Calculated properties

At the DFT-r2SCAN level, hexagonal Ba₂Cu₂AsP in P-6m2, hexagonal shows an ε1 at 633 nm of 13 and an imaginary part of the dielectric function at 633 nm of 13.

According to r2SCAN+rVV10, orthorhombic U(BH₄)₄ in Cmcm, orthorhombic has a mean U Bader volume of 17.2 Å³, a mean B Bader volume of 3.7 Å³ and a mean H Bader volume of 9.0 Å³.

At the r2SCAN shifted to the HSE06 gap level, monoclinic Na4P4O12·4H2O in P21/c shows a refractive index n along [010] at λ = 589 nm of 1.47, a refractive index (589 nm, 22° from c) of 1.49 and a refractive index at 589 nm in a direction 20° from the a axis of 1.50. When Na4P4O12·4H2O (P21/c) is measured, the refractive index is 1.507 (at 589 nm, middle principal value).

At the r2SCAN+rVV10 level, monoclinic Ca₅GeBr₁₂ in C2/m, monoclinic shows an effective mass of electrons of 2.30 mₑ.

At the DFT-HSE06 level, Bi14MoO24 in I4/m shows a theoretical Eg (direct) of 0.67 eV, a theoretical fundamental gap including spin–orbit effects of 0.64 eV and a theoretical Eg^dir (with SOC) of 0.69 eV.

According to DFT-r2SCAN, orthorhombic WFePt₂ in Pmmm, orthorhombic has a mean W Bader volume of 13.4 Å³, a mean Fe Bader volume of 10.4 Å³ and a mean Pt Bader volume of 17.2 Å³.

According to HSE06 + SOC, hole carriers in rhombohedral Sr₃Sc(BO₃)₃ in R-3, rhombohedral (remark: The holes are so heavy that they may hop rather than move in bands, which the calculation assumes) has a highest power factor normalised by the relaxation time at 300 K of 8.8 ×10¹⁰ W/(m K² s), a highest power factor normalised by the relaxation time at 600 K of 8.6 ×10¹⁰ W/(m K² s) and a highest power factor normalised by the relaxation time at 900 K of 7.9 ×10¹⁰ W/(m K² s).

At the r2SCAN+rVV10 shifted to the HSE06 gap level, monoclinic C₁₂H₈Cl₂FeN₄ in P2₁/c, monoclinic shows a refractive index at 589 nm in a direction 10° from the a axis of 1.67, a refractive index n for 589 nm light polarised almost normal to the a–b plane of 2.02 and a refractive index n along [010] at λ = 589 nm of 2.38.

At the DFT-r2SCAN level, tetragonal LaPd₂SbAs in P4/nmm, tetragonal shows an electron occupation of the 4p subshell per arsenic atom of 3.5 and an occupied As 4p band center relative to the Fermi level of -3.84 eV.

According to DFT-r2SCAN, rhombohedral Sr₃YRhO₆ in R-3c, rhombohedral has a frequency of the highest phonon mode of 600 1/cm, a highest longitudinal-optic mode frequency at the Brillouin zone centre of 600 1/cm, a phonon band center of 292 1/cm, a ΘD from the first moment of the phonon DOS of 560 K, a largest frequency gap in the phonon band structure of 9 1/cm and a zero-point energy of 54.3 meV/atom.

At the HSE06 with spin-orbit coupling where it matters, at 300 K level, hexagonal HfS₂ in P6₃/mmc, hexagonal shows a m*_DOS,e (HSE06) of 3.33 mₑ.

According to DFT-HSE06, the Va_{F} defect in rhombohedral BaGeF₆ in R-3m, rhombohedral has a (+/0) donor level above the valence band of 5.50 eV, a (+/0) donor level below the conduction band of 3.06 eV, a (0/−) acceptor level above the valence band of 5.67 eV and a (0/−) acceptor level below the conduction band of 2.90 eV.

According to r2SCAN+rVV10, orthorhombic Rb₂PdBr₃Cl in Amm2, orthorhombic has a hull distance of 1 meV/atom, an E_coh per atom of 3.11 eV atom⁻¹ and a ρ of 3.79 g/cm³.

At the G0W0 with the Bethe-Salpeter equation (from r2SCAN) level, Hf3SnO8 in P2 (remark: estimated for the indirect exciton, with the direct one at 5.61 eV) shows a theoretical G0W0+BSE optical gap of 5.47 eV.

At the DFT-r2SCAN level, ThCr2Si2-type HoIr₂Si₂ shows a DOS at the Fermi level of 0.35 per eV per atom.

At the DFT-r2SCAN level, AcScO2Se in P4mm shows an energy separation ΔE to the next valence band of 0.00 eV.